Calculated properties

Ba₆Na [P-1, no. 2] was studied in DFT-r2SCAN, where its saturation magnetic polarisation J_s equals 0.019 T and its spin polarization ratio at the Fermi level equals 19 %.

Within r2SCAN+rVV10, TiAl(110) [P4/mmm] grown on K₃OI(100) [Pm-3m] is found to have a d_min (film–substrate) of 1.77 Å and an interface dipole barrier of 3.55 eV.